Calculated properties

Formula & Space group & Case & Theory & (2-/3-) charge transition level above the VBM [eV] & (2-/3-) charge transition level below the CBM [eV] \\
\hline
AlIn$_2$Sb$_3$ & I$\bar{4}$m2, tetragonal & In monovacancy ($\mathrm{V_{In}}$) & r2SCAN+rVV10 with HSE06 band edges & 0.56 & 0.38 \\